Simulation summary

LaNi2(111) [Fd-3m]/GaSe(0001) [P-6m2] junction by r2SCAN+rVV10 (remark: this method failed a lab check: work of separation) -> work of separation 1.33 J/m²
BiInO3(010) [Pna2_1]/CdS(110) [F-43m] junction by r2SCAN+rVV10 -> work of separation 1.15 J/m², shortest distance across 2.20 Å, interface dipole -1.08 eV
F-43m GaP(100) on I41/a CaWO4(001) by r2SCAN+rVV10 -> work of separation 0.870 J/m², shortest distance across 2.03 Å, interface dipole 0.807 eV
Os(0001) [P6_3/mmc]/Nb2O5(100) [C2/c] junction by r2SCAN+rVV10 (remark: this method failed a lab check: work of separation) -> work of separation 2.10 J/m²
Ti3AlN(100) [Pm-3m]/YPO4(110) [I4_1/amd] junction, coincidence cell 2 by r2SCAN+rVV10 (remark: this method failed a lab check: work of separation) -> work of separation 1.09 J/m²
NiGe(101) [Pnma]/Cu(100) [Fm-3m] junction, coincidence cell 4 by r2SCAN+rVV10 -> work of separation 2.81 J/m², shortest distance across 2.26 Å, contact potential 0.282 eV
MoP(10-10) [P-6m2]/Ca3BiN(100) [Pm-3m] junction by r2SCAN+rVV10 (remark: this method failed a lab check: work of separation) -> work of separation 1.75 J/m²
NaYS2(0001) [R-3m]/Ba4As2O(001) [I4/mmm] junction, coincidence cell 2 by r2SCAN+rVV10 -> work of separation 0.872 J/m², shortest distance across 2.68 Å, interface dipole -2.22 eV
LiGa(100) [Fd-3m]/Pt2Si(100) [I4/mmm] junction by r2SCAN+rVV10 -> work of separation 2.52 J/m², shortest distance across 2.45 Å, contact potential -1.64 eV
HfO2(001) [P4_2/nmc]/Nd2O3(01-11) [P-3m1] junction by r2SCAN+rVV10 -> work of separation 2.26 J/m², shortest distance across 2.00 Å, interface dipole 1.63 eV
P63/mmc SrIn2P2(10-10) on P4mm BaTiO3(210) by r2SCAN+rVV10 -> work of separation 0.629 J/m², shortest distance across 2.17 Å, interface dipole 0.242 eV
PbSe(100) [Fm-3m]/TiS2(0001) [P-3m1] junction by r2SCAN+rVV10 -> work of separation 0.497 J/m², shortest distance across 3.26 Å, interface dipole -1.42 eV